{"compound": "Sc6AsP2Se3", "space_group": "C2/m", "method": "r²SCAN", "C11 [GPa]": 195, "C12 [GPa]": 36.2, "C13 [GPa]": 40.7, "C22 [GPa]": 173, "C23 [GPa]": 68.4, "C33 [GPa]": 166}
{"compound": "orthorhombic Sr2In3", "space_group": "Fdd2", "method": "r²SCAN", "C44 [GPa]": 23.8, "C55 [GPa]": 21.9, "C66 [GPa]": 32.4}
{"compound": "orthorhombic CaMg5Au2", "space_group": "Immm", "method": "r²SCAN", "C11 [GPa]": 53.8, "C12 [GPa]": 38.3, "C13 [GPa]": 45.6, "C22 [GPa]": 97.7, "C23 [GPa]": 30.9, "C33 [GPa]": 74.6}
{"compound": "monoclinic TlVO2(SO4)·3H2O", "space_group": "P2_1", "method": "r²SCAN", "C44 [GPa]": 12.8, "C55 [GPa]": 16.5, "C66 [GPa]": 15.4, "C15 [GPa]": -4.8, "C25 [GPa]": -3.1, "C35 [GPa]": 3.6}
{"compound": "cubic Fe3Pt", "space_group": "Fm-3m", "method": "r²SCAN", "C11 [GPa]": 262, "C12 [GPa]": 167, "C44 [GPa]": 109}
{"compound": "tetragonal ordered Hf0.5Ti0.5GeSb", "space_group": "P4mm", "method": "r²SCAN", "C11 [GPa]": 198, "C12 [GPa]": 68.7, "C13 [GPa]": 54.2, "C33 [GPa]": 221, "C44 [GPa]": 82.4, "C66 [GPa]": 108}
{"compound": "orthorhombic Sr3YSe4", "space_group": "Cmmm", "method": "r²SCAN+rVV10", "C11 [GPa]": 99.7, "C12 [GPa]": 15.8, "C13 [GPa]": 52.5, "C22 [GPa]": 135, "C23 [GPa]": 14.8, "C33 [GPa]": 99.3}
{"compound": "monoclinic Na5Zr2F13", "space_group": "C2/m", "method": "r²SCAN", "C11 [GPa]": 83.6, "C12 [GPa]": 28.0, "C13 [GPa]": 36.9, "C22 [GPa]": 99.9, "C23 [GPa]": 26.4, "C33 [GPa]": 98.1}